monoclinic La₂Ti₂O₇ in C2/m, no. 12, conduction-band electrons / HSE06+SOC / S at carrier concentration 1e+18 cm⁻³ and T = 900 K: -808 uV/K / S at carrier concentration 1e+19 cm⁻³ and T = 900 K: -609 uV/K / S at carrier concentration 1e+20 cm⁻³ and T = 900 K: -411 uV/K / S at carrier concentration 1e+21 cm⁻³ and T = 900 K: -215 uV/K
tetragonal ZrCuSiP in P4/nmm, no. 129, conduction-band electrons / r2SCAN+SOC (remark: The undoped crystal's own electrons and holes change the coefficient by 10 μV/K or more up to 10²¹ per cm³ at 300 K, up to 10²¹ at 600 K and up to 10²¹ at 900 K, and the second set's often at heavier doping and lower temperature too. Those values hang on the overlap, and on giving electrons and holes the same relaxation time. r2SCAN can close a real gap. HSE06 gives these bands no gap) / S at carrier concentration 1e+18 cm⁻³ and T = 900 K: -16 uV/K / S at carrier concentration 1e+19 cm⁻³ and T = 900 K: -16 uV/K / S at carrier concentration 1e+20 cm⁻³ and T = 900 K: -16 uV/K / S at carrier concentration 1e+21 cm⁻³ and T = 900 K: -15 uV/K
trigonal Sr₂Zn₂O₂TeS in P3m1, no. 156, hole transport / r2SCAN+SOC (remark: The undoped crystal's own electrons and holes change the coefficient by 10 μV/K or more up to 10¹⁸ per cm³ at 900 K, and the second set's often at heavier doping and lower temperature too. Those values hang on the gap, and on giving electrons and holes the same relaxation time. r2SCAN usually makes a gap too narrow. HSE06 gives these bands a gap of 1.30 eV) / S at carrier concentration 1e+18 cm⁻³ and T = 900 K: 476 uV/K / S at carrier concentration 1e+19 cm⁻³ and T = 900 K: 327 uV/K / S at carrier concentration 1e+20 cm⁻³ and T = 900 K: 138 uV/K
trigonal SrB₁₂H₁₂ in P31c, no. 159, conduction-band electrons / HSE06+SOC / S at carrier concentration 1e+18 cm⁻³ and T = 900 K: -811 uV/K / S at carrier concentration 1e+19 cm⁻³ and T = 900 K: -613 uV/K / S at carrier concentration 1e+20 cm⁻³ and T = 900 K: -416 uV/K / S at carrier concentration 1e+21 cm⁻³ and T = 900 K: -228 uV/K